Q: What does PBE give for CePt2Si2 (P4/nmm, no. 129)?
A: The formation energy is -1.09 eV atom⁻¹.

Task: estimate the PBE result for Sc3SiN (Pm-3m, no. 221).
Answer: formation energy -1.12 eV atom⁻¹

Task: estimate the r²SCAN result for LiCaAuPb (F-43m, no. 216).
Answer: formation energy -0.58 eV atom⁻¹

Q: What does HSE06 give for RbScO2 (R-3m, no. 166)?
A: The formation energy is -2.76 eV atom⁻¹.

Task: estimate the r²SCAN result for Gd2Sc2OsCl4 (C2/c, no. 15).
Answer: formation energy -1.70 eV atom⁻¹

Q: What does r²SCAN+rVV10 give for BaI2·H2O (Pnma, no. 62)?
A: The formation energy is -1.63 eV atom⁻¹.
Measurements on it find a formation enthalpy of -219.8 kcal/mol for BaI2(H2O) (298 K).

Q: What does r²SCAN give for Zr3Ge2 (P4/mbm, no. 127)?
A: The formation energy is -0.90 eV atom⁻¹.

Q: What does PBEsol give for La2N (I4_1/amd, no. 141)?
A: The formation energy is -0.90 eV atom⁻¹.